Computed values

crystal & symmetry & method & result \\
\hline
wurtzite CdS & P6$_3$mc, no. 186 & r2SCAN meta-GGA & cell volume V (Z = 2) 101.9 Å³; volume per atom 25.47 Å³ \\
MgMn2Pd3 & Cmme & r2SCAN meta-GGA & cell volume V 361.9 Å³; number of atoms in the cell 24 \\
Mo3AlGa2Sb3 & Fmm2 & HSE06 hybrid DFT & cell volume V 608.8 Å³; number of formula units Z 4; volume per atom 16.91 Å³ \\
tetragonal LuO$_2$ & P4/nmm, no. 129 & SevenNet-l3i5 (machine-learned potential) & cell volume V 64.68 Å³; number of formula units Z 2 \\
tetragonal Rb$_2$CuNiCl$_6$ & I4/mmm, no. 139 & r²SCAN+rVV10 & cell volume V (Z = 2) 457.4 Å³ \\
BaRhO6I & P312 & DFT (PBEsol) & cell volume V 136.3 Å³; number of atoms in the cell 9 \\
MgNbRuNi & F-43m & DFT (PBEsol) & cell volume V (Z = 4) 230.0 Å³ \\
orthorhombic FeAl$_2$ & Fddd, no. 70 & HSE06 hybrid DFT & cell volume V (Z = 8) 296.6 Å³; volume per atom 12.36 Å³ \\
trigonal BaAl$_2$Si$_2$O$_8$ & P-3, no. 147 & r2SCAN meta-GGA & cell volume V (Z = 1) 190.2 Å³ \\
InGa2AlS6 & C2/c & r²SCAN+SOC & cell volume V (40 atoms) 815.7 Å³ \\
monoclinic SnSi$_2$Ge & Cm, no. 8 & r2SCAN meta-GGA & cell volume V 386.0 Å³; number of formula units Z 4 \\
tetragonal Sc$_2$Ni$_4$GaGe$_3$ & P-4m2, no. 115 & r2SCAN meta-GGA & cell volume V 147.2 Å³; number of atoms in the cell 10 \\